Simulation summary

alpha-CF4 (C2/c) by HSE06+D3 → volume of the unit cell 268.3 Å³, number of atoms in the cell 20
SnCuAuPd₂ (#156) by DFT-PBEsol → cell volume (Z = 1) 87.44 Å³, volume per atom 17.49 Å³
SnRu₃Sc₂ (#65) by r2SCAN+SOC → unit cell volume (Z = 2) 195.2 Å³
ZnHgCdTe₃ (#1) by DFT-PBEsol → unit cell volume 383.8 Å³, number of formula units Z 2
PuNiCeO₆ (#163) by r2SCAN+U → unit cell volume (Z = 2) 239.9 Å³
fergusonite lutetium tantalate (#15) by DFT-PBE → unit cell volume (Z = 4) 287.5 Å³
Co₆YCeB₄ (#191) by DFT-PBEsol → volume of the conventional unit cell 127.2 Å³, number of atoms in the cell 12
Sn₂ZrHfO₈ (#12) by DFT-PBE → volume of the conventional unit cell 306.9 Å³, number of formula units Z 2
GaInCu₂Te₄ (#82) by PET-MAD-S 1.6 (machine-learned potential) → volume of the conventional unit cell 489.2 Å³, number of formula units Z 2
Au₉Cr₃B₅ (#38) by DFT-PBE → cell volume V 488.6 Å³, number of atoms in the cell 34
Nb₃Si₂ (#127) by MACE-MPA-0 (machine-learned potential) → volume of the unit cell (10 atoms) 156.8 Å³, volume per atom 15.68 Å³
Al₂Pd₅Ta (#139) by DFT (r2SCAN) → cell volume 235.0 Å³, number of atoms in the cell 16
AlMn₃Sc₂ (#166) by DFT-PBEsol → cell volume (hexagonal axes) 255.4 Å³, number of atoms in the cell 18, volume per atom 14.19 Å³
W₄V₃Hf₆P (#194) by DFT-PBE → cell volume V (28 atoms) 518.3 Å³
AuFeTi₂ (#123) by DFT (r2SCAN) → volume of the conventional unit cell 61.32 Å³, number of formula units Z 1, volume per atom 15.33 Å³
Au₃Hf₂ (#139) by DFT-PBEsol → unit cell volume 184.1 Å³, number of atoms in the cell 10